- CaCdPH (space group P63mc): r2SCAN meta-GGA effective mass of electrons 0.46 m0
- K3Cu5Se5 (space group C2221), wavelength: 633, thickness: 10: r2SCAN+rVV10 minimum ħω_p over polarizations 0.10 eV, plasma frequency anisotropy ω_p,mid/ω_p,max along the principal axes 0.93, photon-energy span of the optically clear window above the lowest-lying plasmon mode 1.61 eV, R(633 nm) 12 %, quasi-static Q_LSPR (−ε_1/ε_2) at 633 nm 0.00, CIE 1976 lightness (L*) 30
- K4Ce3ScS8 (space group R-3m): r2SCAN+rVV10 distance to the convex hull 25 meV/atom, cohesive energy 4.94 eV/atom, mass per unit volume 3.42 g/cc
- Ca3Pd4Sn2P2 (space group P-3m1): r2SCAN meta-GGA (remark: metallic, and in good metals electrons carry most of the heat) bulk modulus divided by modulus of rigidity 2.35, longitudinal sound velocity 4.47 km s⁻¹, transverse speed of sound 2.33 km s⁻¹, Debye velocity 2.60 km s⁻¹, T_D 284 K, minimum phonon thermal conductivity 0.68 W/mK
- a-Al25Si12.5O62.5 (at.%), N at an interstitial site, avg. over sites, E_F = 0 at the VBM, N2 molecule reference: HSE06 hybrid DFT (remark: this method failed its lab check; a learned potential made the glass; HSE06 spreads holes too much in silica) ΔH_f of the defect, charge state +1 1.94 eV, ΔH_f of the defect, charge state 0 3.77 eV, ΔH_f of the defect, charge state -1 6.75 eV, ΔH_f of the defect, charge state -2 10.12 eV
- SrMnIrO6 (space group P312), evaluated at temperature T = 600 K: r2SCAN+U lattice thermal conductivity along the a axis 4.1 W/mK, κ_lat (b axis) 4.1 W/mK, c-axis phonon thermal conductivity k_ph 2.1 W/mK
- SrCaMgSbP (space group Cmc21): r2SCAN+rVV10 and r2SCAN average LO phonon energy 28 meV
- Sr2CuZnO2Se2 (space group P3m1): r2SCAN meta-GGA u_rms of O along c at 298 K 0.105 Å, rms displacement of O perpendicular to c at 298 K 0.103 Å, u_rms of Se along c at 298 K 0.106 Å, rms displacement of Se perpendicular to c at 298 K 0.096 Å
- Mg3Au2Zn2 (space group Cmmm): DFT (PBEsol) density of states N(E) averaged over approximately E_F ± 0.2 eV 0.276 states/eV per atom, modulus of rigidity (Hill average) 32.26 GPa, Hill-averaged Young's modulus 85.50 GPa, Poisson's ratio (Hill) 0.325, polycrystalline longitudinal sound velocity 3.852 km s⁻¹, S-wave velocity of the polycrystalline material 1.961 km s⁻¹
- Li2PdO3 (space group C2/m): SevenNet-0 (machine-learned potential) E_form -1.28 eV/atom
- Ga8TeSe7 (space group P3m1), -0.75% [11-20] uniaxial strain: PET-MAD-S 1.6+D3(BJ) (machine-learned potential) E(ε) − E(0) 0.375 meV/atom, σ_uniaxial (tensile > 0) -0.659 GPa
- Mg3Rh4Ga (space group P4/mmm): r2SCAN meta-GGA V/N 14.3 Å³ per atom
- La6MgIn5 (space group Cmmm): r2SCAN meta-GGA reflectance dip wavelength 620 nm, reflectance at the local minimum of the reflection spectrum 55 %
- BaGe2P2 (space group P42mc), O replacing P: r2SCAN with HSE06 band edges (-/+) charge transition level above the VBM 0.90 eV, (-/+) charge transition level below the CBM 0.36 eV
- NdGa2(10-12)/ZnSnSb2(110) interface: r2SCAN+rVV10 shortest interatomic distance across the interface 2.49 Å, interface dipole Δ -1.88 eV
- LaYBi2 (space group R-3m): r2SCAN+rVV10 imaginary part of the interband dielectric function at 3 eV 13, imaginary part of the interband dielectric function at 5 eV 9.3
- C15H14O2 (space group P-1): r2SCAN+rVV10 shear modulus μ 5.6 GPa, Young's modulus 14.6 GPa, ν 0.29, mass per unit volume 1.37 g/cc, bulk modulus (K) 11.4 GPa, universal anisotropy index (5G_V/G_R + K_V/K_R − 6) 1.8
- Ba4N2F (space group R-3m): r2SCAN+rVV10 theoretical band gap of the monolayer 0.00 eV
- CoMn2O3 (space group P42/mmc): r2SCAN+U magnetization M 0.00 μB per atom
- Sn2H2Cl4 (space group P21/c), under 0.5 GPa: HSE06+BSE exciton binding energy (lowest direct state) 0.830 eV, energy of the lowest optically active exciton 3.561 eV, n(589 nm) with excitonic effects 2.129
- GdCu (space group Pm-3m): r2SCAN meta-GGA bulk elastic modulus 71 GPa
- Y2CuO4 (space group I4/mmm): r2SCAN meta-GGA bulk modulus divided by modulus of rigidity 2.34, longitudinal sound velocity 6.55 km s⁻¹, transverse speed of sound 3.42 km s⁻¹, Debye velocity 3.82 km s⁻¹, T_D 493 K, minimum phonon thermal conductivity 1.4 W/mK
- Sc5NiAg4 (space group P4/mmm): r2SCAN meta-GGA NN Sc–Ni separation 2.78 Å, NN Sc–Ag separation 2.94 Å
- MnPt5Bi (space group P4/mmm): r2SCAN meta-GGA CIELAB lightness L* 85, a* -1, b* coordinate in CIELAB colour space 1, colour coordinate C* (CIELAB) 1
- Tl2SeBr6 (space group I4/m), neutral Se vacancy, 36-atom supercell, elemental reference states: WC (remark: doubtful: it includes the strain energy of another functional's geometry) defect formation enthalpy ΔH_f 2.26 eV
- Lu2WO6 (space group P212121), Zr on Lu's site, site 4a at 0.01 0.1 0.47: r2SCAN with HSE06 band edges (remark: further charges may be stable) emission FWHM at 300 K for hole capture in charge state 0 0.64 eV
- CaAu3Sn2 (space group C2/m): r2SCAN meta-GGA shear modulus μ 16.4 GPa, Young's modulus 46.1 GPa, ν 0.40, mass per unit volume 10.9 g/cc, bulk modulus (K) 78.0 GPa, universal anisotropy index (5G_V/G_R + K_V/K_R − 6) 1.1
- Pr6RuBr10 (space group P-1): r2SCAN+rVV10 effective mass m_n* for electrons 5° away from [11−1] 4.8 m0, effective mass m_n* for electrons 9° away from [111] 9.4 m0, electron effective mass in a direction tilted 20 degrees from the a axis 30 m0
- CsSb2F7 (space group C2/c): r2SCAN meta-GGA average second-order on-site IFC of Cs atoms 31 N/m, average second-order on-site IFC of Sb atoms 335 N/m, average second-order on-site IFC of F atoms 106 N/m
- Ba3SrN2F2 (space group Cm), neutral F vacancy, site 2a at 0.34 0 0.13, F-rich: r2SCAN meta-GGA formation energy before geometry optimization 6.39 eV, change in total magnetic moment 1 μ_B
- IrS2 (iridium(IV) sulfide) (space group Pnma), H at an interstitial site: HSE06 hybrid DFT (-/+) charge transition level above the VBM 0.79 eV, (-/+) charge transition level below the CBM 0.35 eV
- Pd6GeSi2 (space group P-62m): SevenNet-0 (machine-learned potential) (remark: doubtful: it relaxed to a cell whose proportions differ from the given one's by over 8%) lowest zone-center optical phonon frequency (negative if imaginary) 40.09 cm-1